r2SCAN run on monoclinic intermetallic Ba3Au3Al (No. 12) finished: DOS(EF) = 0.63 per eV per atom
r2SCAN+U run on monoclinic NiPO4 (No. 5) finished: net magnetization = 0.2 μB/atom
r2SCAN run on monoclinic BaAl2Si2O8 (No. 14), (201) facet finished: specific surface energy = 0.9 J m-2
r2SCAN run on orthorhombic intermetallic Gd3Mg2Au3In (No. 38) finished: average Bader volume per Gd atom = 19.3 Å3, average Bader volume per Mg atom = 7.6 Å3, average Bader volume per Au atom = 36.5 Å3, average Bader volume per In atom = 25.4 Å3
r2SCAN run on tetragonal intermetallic Sr5Ga3 (No. 140) finished: compression modulus = 26 GPa
r2SCAN+rVV10 and r2SCAN run on orthorhombic BaSrMgAs2 (barium strontium magnesium arsenide) (No. 36) finished: elastic constant C11 = 91.6 GPa, elastic constant C12 = 30.0 GPa, elastic constant C13 = 24.5 GPa, elastic constant C22 = 74.6 GPa, elastic constant C23 = 29.0 GPa, elastic constant C33 = 51.3 GPa
PET-MAD-S 1.6 (machine-learned potential) run on rhombohedral Ga7P2As3Sb2 (No. 160) finished: compression modulus = 62 GPa
r2SCAN+rVV10 with HSE06 band edges run on monoclinic C9H5CrNO4 (No. 14), N vacancy defect (v_N), in equilibrium with the phases into which the crystal would decompose finished: defect formation energy at mid-gap = 2.19 eV
r2SCAN run on orthorhombic SnGeO4 (No. 65) finished: theoretical density = 6.62 g/cc, E_hull (compound itself excluded from the hull) = 51 meV/atom, cohesive energy Ec = 4.88 eV atom⁻¹
PBEsol run on orthorhombic Ru2Ga5Ge (ruthenium gallium germanide) (No. 58) finished: net magnetization = 0.0 μB/atom
r2SCAN+U+rVV10 run on Zn2MnCl6 (C2/c) finished: minimum zinc–chlorine bond distance d_min = 2.24 Å, minimum manganese–chlorine bond distance d_min = 2.44 Å
r2SCAN run on orthorhombic intermetallic Pd5Al2 (No. 72) finished: hyperbolic window width = 0.00 eV, average interband ε₂ between 800 and 2500 nm = 38
r2SCAN run on cubic intermetallic Sc2RuAu (No. 225) finished: DOS(EF) = 0.54 per eV per atom
r2SCAN+rVV10 run on CsYSeS (P63mc) finished: minimum yttrium–sulfur bond distance d_min = 2.78 Å, minimum yttrium–selenium bond distance d_min = 2.87 Å, minimum cesium–sulfur bond distance d_min = 3.48 Å
r2SCAN run on orthorhombic Li3TaO4 (lithium tantalum oxide) (No. 31) finished: effective hole mass along the crystallographic c axis = 4.4 mₑ, hole effective mass along [100] = 7.1 mₑ, hole effective mass along b = 12 mₑ
r2SCAN+rVV10 run on monoclinic BaBiAs (barium bismuth arsenide) (No. 12) finished: heat of formation = -0.8 eV atom⁻¹